DFT results

Tl₂BeSnS₄ (I-4) by r²SCAN+rVV10 → energy above the convex hull 73 meV/atom, energy of cohesion 3.67 eV/atom, volumetric mass density 5.67 g/cm³, heat of formation with spin-orbit effects included -0.584 eV/atom
PrNd₂Pm₃N₆ (C2/m) by r²SCAN (remark: 4f levels left out) → energy above the convex hull 1 meV/atom, volumetric mass density 7.73 g/cm³
KCaF3 (Pnma) by r²SCAN → energy above the convex hull 1 meV/atom, energy of cohesion 4.83 eV/atom, volumetric mass density 2.73 g/cm³ [measured: KCaF3 (Pnma): density = 2.67 g/cm³ (single crystal, laser host, lightly Yb-doped)]
CsYMgSe₃ (P2₁/m) by r²SCAN+rVV10 → energy above the convex hull 32 meV/atom, energy of cohesion 4.33 eV/atom, volumetric mass density 4.13 g/cm³
Sr₄PbPt₄O₁₁ (P-1) by r²SCAN → energy above the convex hull 0.0 meV/atom, energy of cohesion 4.98 eV/atom, volumetric mass density 8.76 g/cm³, heat of formation with spin-orbit effects included -1.779 eV/atom
Li3Ni2RuO6 (C2/m) by r²SCAN+U → energy above the convex hull 0.0 meV/atom, volumetric mass density 5.14 g/cm³
InHCl (I4/mmm) by r²SCAN+rVV10 → energy above the convex hull 36 meV/atom, energy of cohesion 2.74 eV/atom, volumetric mass density 3.43 g/cm³
empressite (AgTe) by r²SCAN+rVV10 → energy above the convex hull 8 meV/atom, energy of cohesion 2.89 eV/atom, volumetric mass density 7.56 g/cm³, heat of formation with spin-orbit effects included -0.046 eV/atom [measured: density = 7.58 g/cm³ (empressite, from X-ray cell)]
Cs₄As₂O₇ (C2) by r²SCAN → energy above the convex hull 0.0 meV/atom, energy of cohesion 3.99 eV/atom, volumetric mass density 4.64 g/cm³
C₁₂H₁₈O₄ (P-1) by r²SCAN+rVV10 → energy above the convex hull 130 meV/atom, energy of cohesion 4.63 eV/atom, volumetric mass density 1.36 g/cm³
CsRb3Mg2Sn2 (Pm) by r²SCAN → energy above the convex hull 3 meV/atom, energy of cohesion 1.84 eV/atom, volumetric mass density 3.15 g/cm³, heat of formation with spin-orbit effects included -0.236 eV/atom
AcAgTeSe (R-3m) by r²SCAN+rVV10 → energy above the convex hull 59 meV/atom, energy of cohesion 4.43 eV/atom, volumetric mass density 7.21 g/cm³, heat of formation with spin-orbit effects included -1.368 eV/atom